According to HSE06, Ba2Ca2SiGeSe8 in Pm has a unit cell volume of 403.3 Å³ and a number of formula units Z of 1.
At the r2SCAN level, BaHfAl in Cmcm, #63 shows a volume of the conventional unit cell of 5491 Å³ and a number of atoms in the cell of 156.
According to rev-vdW-DF2, Lu₂S₂Se in Immm, #71 has a volume of the conventional unit cell (Z = 2) of 250.7 Å³ and a volume per atom of 25.07 Å³.
At the r2SCAN level, Rb₂HOBr in P2₁/m, #11 shows a unit cell volume of 264.0 Å³ and a number of formula units Z of 2.
At the r2SCAN level, Nd2O2S in P-3m1 shows a unit cell volume (5 atoms) of 93.35 Å³.
At the HSEsol level, MgCd₂ZnSe₄ in P-42m, #111 shows a cell volume V of 207.2 Å³, a number of formula units Z of 1 and a volume per atom of 25.90 Å³.
According to r²SCAN+rVV10, Na₆TaSbS₈ in P-4, #81 has a cell volume V of 360.6 Å³ and a number of formula units Z of 1.
At the r2SCAN level, MgZn₃S₂Se₂ in R3m, #160 shows a cell volume V (hexagonal axes) of 525.4 Å³, a number of formula units Z of 3 and a volume per atom of 21.89 Å³.
According to r2SCAN, LiBa₄Cu₃O₆ in Im-3m, #229 has a conventional cell volume of 502.6 Å³, a number of atoms in the cell of 28 and a volume per atom of 17.95 Å³.
According to PBEsol, PtPdGeSi in Pmc2₁, #26 has a unit cell volume of 122.9 Å³, a number of atoms in the cell of 8 and a volume per atom of 15.36 Å³.
At the r2SCAN level, TaWOs in I4mm, #107 shows a unit cell volume of 95.94 Å³, a number of formula units Z of 2 and a volume per atom of 15.99 Å³.
According to r²SCAN+D3(BJ), Ga₂SeS in P-6m2, #187 has a unit cell volume of 183.8 Å³, a number of formula units Z of 2 and a volume per atom of 22.98 Å³.